First-principles data

Calculations on a neutral Y vacancy (20-fold site) in YCuAl2 [C2/m] (36-atom cell) with r²SCAN+rVV10 yield a density of electronic states g(E) within roughly 0.4 eV on either side of the Fermi level of 0.506 states/eV per atom.
With LDA, we obtain for WTiSi2C4 [P3m1] (P3m1 configuration, 20% heteroatomic pairs) (remark: doubtful: the average over energy may be far from the value at the Fermi level itself, and can even change the other way) a density of electronic states g(E) within roughly 0.4 eV on either side of the Fermi level of 0.286 states/eV per atom.
Calculations on A15 Mo3Al [Pm-3n] with WC yield a density of electronic states g(E) within roughly 0.4 eV on either side of the Fermi level of 0.443 states/eV per atom.
Calculations on Fe at the Ta position (site 3 of 3) in tetragonal Ta5Si3 (dopant: Fe, 5%) with HSE06 yield a density of electronic states g(E) within roughly 0.4 eV on either side of the Fermi level of 0.272 states/eV per atom, a spin polarization ratio near the Fermi energy of -0.33 %, a total spin moment ms of the cell of 3.74 μ_B and a highest spin moment of any atom of 3.350 μ_B.
Calculations on Zn at the Sn position in Rh-Sn compound Rh3Sn [Pm-3m] (dopant: Zn, 11.1%) with PBEsol yield a density of electronic states g(E) within roughly 0.4 eV on either side of the Fermi level of 1.088 states/eV per atom.
With HSE06+D3(BJ), we obtain for NbPt4Se8Te2 [P3m1] (at a pressure of 1 GPa) a density of electronic states g(E) within roughly 0.4 eV on either side of the Fermi level of 0.266 states/eV per atom.
Calculations on Rh at the Fe position in CuAl2-type FeSn2 (substitution level 1/8) with PBEsol (remark: not the ground state) yield a density of electronic states g(E) within roughly 0.4 eV on either side of the Fermi level of 0.632 states/eV per atom, a spin polarization ratio near the Fermi energy of -32.18 %, a total spin moment ms of the cell of 9.142 μ_B and a highest spin moment of any atom of 1.747 μ_B.
Calculations on the Rh-Pt-Zn compound RhPt2Zn [Cmmm] with HSE06 yield a density of electronic states g(E) within roughly 0.4 eV on either side of the Fermi level of 0.559 states/eV per atom.